Formula, Space group, Theory, Unit cell volume (Z = 1) [Å³]
beta-MgCl2, P-3m1, vdW-DF-C09, 65.74